First-principles data

## K3Sc3TiS8 in R-3m
r²SCAN results
energy above the convex hull: 4 meV atom⁻¹
energy of cohesion: 4.79 eV/atom
calculated density: 2.59 g/cm³

## RbK₂In₃F₁₂ in R-3m, #166
r²SCAN results
energy above the convex hull: 46 meV atom⁻¹
energy of cohesion: 4.02 eV/atom
calculated density: 3.66 g/cm³

## Tl₂CaHfO₆ in R3, #146
r²SCAN results
energy above the convex hull: 65 meV atom⁻¹
energy of cohesion: 5.12 eV/atom
calculated density: 8.61 g/cm³
E_form (SOC): -2.134 eV/atom

## NaLi₂TaO₄ in I-42m, #121
r²SCAN results
energy above the convex hull: 69 meV atom⁻¹
energy of cohesion: 5.52 eV/atom
calculated density: 4.92 g/cm³
E_form (SOC): -2.578 eV/atom

## NaBiCu2F8 in I422
r²SCAN+U results
energy above the convex hull: 0.0 meV atom⁻¹
calculated density: 5.53 g/cm³
E_form (SOC): -2.284 eV/atom

## GdBi₂O₄Cl in P4/mmm, #123
r²SCAN results
energy above the convex hull: 0.0 meV atom⁻¹
energy of cohesion: 4.85 eV/atom
calculated density: 8.23 g/cm³
E_form (SOC): -2.082 eV/atom

## Na₂PdBr₆ in P2₁/c, #14
r²SCAN+rVV10 results
energy above the convex hull: 0.0 meV atom⁻¹
energy of cohesion: 2.71 eV/atom
calculated density: 4.44 g/cm³

## V₂O₃F in Amm2, #38
r²SCAN+U results
energy above the convex hull: 1 meV atom⁻¹
calculated density: 4.39 g/cm³
measured: V2O3F (rutile, P42/mnm): density = 4.57 g/cm³ (X-ray density, X-ray cell)

## Cs₃BAs₂ in C2/c, #15
r²SCAN+rVV10 results
energy above the convex hull: 0.0 meV atom⁻¹
energy of cohesion: 3.01 eV/atom
calculated density: 4.04 g/cm³
measured: Cs3BAs2 (monoclinic): density = 3.929 g/cm³ (single crystal, X-ray density)

## MnSnMoO6 in P42nm
r²SCAN+U results
energy above the convex hull: 69 meV atom⁻¹
calculated density: 6.03 g/cm³
E_form (SOC): -1.962 eV/atom

## CuGa₂Cl₈ in P2₁/c, #14
r²SCAN+rVV10 results
energy above the convex hull: 0.0 meV atom⁻¹
energy of cohesion: 3.10 eV/atom
calculated density: 2.89 g/cm³

## Rb₂O₂H₂SeCl₄ in Cmc2₁, #36
r²SCAN results
energy above the convex hull: 0.0 meV atom⁻¹
energy of cohesion: 3.12 eV/atom
calculated density: 2.94 g/cm³